Simulation summary

## FeIrPt2 (Cmmm, #65)
r2SCAN results
electric field gradient Vzz at Fe: -3.25 ×10²¹ V/m²

## Bi3MgNb2Rh3 (Cc, #9)
r2SCAN results
electric field gradient Vzz at Mg: -0.39 ×10²¹ V/m²
electric field gradient asymmetry η at the magnesium nucleus: 0.17
absolute value of eQV_zz/h at the magnesium nucleus: 1.86 MHz
highest zero-field quadrupole resonance frequency of the Mg nuclei: 0.553 MHz